Calculated properties

GaAs, complex of a Si substitutional on Ga and a Zn substitutional on Ga / HSE06 (remark: shallow levels aren't counted) / q (only stable state) 0 e
CdTe, complex of an Ag substitutional on Cd and a Ga substitutional on Cd / HSE06 (remark: shallow levels aren't counted) / q (only stable state) 0 e